Simulation summary

When the Pb(111)/GaN(10−10) (wurtzite type) interface is calculated with r2SCAN+rVV10 (remark: this method failed its lab check), the work of separation is 0.95 J/m², the min(W_sep, 2γ_metal) is 0.93 J/m² and the Young–Dupré contact angle is 0 °.
When SrBaNI (P-3m1) is calculated with DFT-LDA, the m_e* is 0.86 m_e.